Simulation summary

Formula  Symmetry  Functional  Remark  Result
tetragonal SrFe2Se4  I-4  DFT (r2SCAN)  -  total spin moment 0.00 μB per formula unit
monoclinic KOsOCl4  C2/m  HSE06+D3(BJ)  doubtful: the k-mesh, or the interpolation on it, may be too coarse; other calculations of this phase find no net moment  net magnetic moment 1.00 μB/formula unit
monoclinic Rh2Ni  C2/m  optPBE-vdW  another spin order may be lower  total spin moment 1.00 μB/formula unit
Cs2NaLaI6  Fm-3m  HSEsol  -  net magnetic moment 0.00 μB per formula unit
cubic Ba2ZnTeO6  Fm-3m  DFT (r2SCAN)  -  total spin moment per formula unit 0.00 μB
orthorhombic KPb3Te4  Cmmm  r2SCAN+rVV10  -  magnetic moment 0.00 μB/formula unit
rhombohedral Ta3C2  R-3c  DFT (r2SCAN)  -  net moment 0.00 μB per formula unit
orthorhombic Sc2TaMn2  Cmmm  DFT-PBEsol  another spin order may be lower  net magnetic moment 0.86 μB per formula unit
rhombohedral Ra2ScNbO6  R-3m  DFT (r2SCAN)  -  total magnetic moment per formula unit 0.00 μB
monoclinic Ba2Mn2Ni2SbAs3  C2  vdW-DF-cx  another spin order may be lower  magnetic moment 5.88 μB per formula unit
hexagonal ErIr3B2  P6/mmm  DFT (r2SCAN)  4f moments left out  magnetic moment 0.00 μB per formula unit
orthorhombic Sr4CoSbO8  Cmmm  r2SCAN+U  -  total magnetic moment 0.00 μB/formula unit
orthorhombic TiO(SO4)  P2_12_12_1  DFT (r2SCAN)  -  net moment 0.00 μB per formula unit
orthorhombic Mn2Fe3GeSi2  Cmcm  DFT (r2SCAN)  -  magnetic moment 12.13 μB/formula unit
monoclinic Fe7Sn7F34  C2/m  DFT-PBEsol  not the ground state  net moment per formula unit 34.00 μB
monoclinic Na2CoFe2O5  P2_1  DFT (r2SCAN)  -  total magnetic moment 0.00 μB per formula unit
cubic Laves phase ZrMo2  -  revPBE+D3  -  total magnetic moment 0.00 μB per formula unit
antiperovskite La3InO  Pm-3m  r2SCAN+rVV10  -  magnetic moment 0.00 μB per formula unit
Rb2KVF6  Fm-3m  PBE+U  -  total spin moment 2.0 μB/formula unit
CuCoIn2Se5  P-1  r2SCAN+rVV10  -  net magnetic moment per formula unit 0.00 μB
Mn3Pd7  C2/m  DFT (r2SCAN)  -  total magnetic moment per formula unit 0.00 μB
Li2PtH4  I4/mmm  r2SCANh  -  magnetic moment 0.00 μB/formula unit
TaMoSe  P4/nmm  r2SCAN+D4  -  magnetic moment 0.00 μB per formula unit
monoclinic FePt5  C2/m  DFT (r2SCAN)  -  total spin moment 5.03 μB/formula unit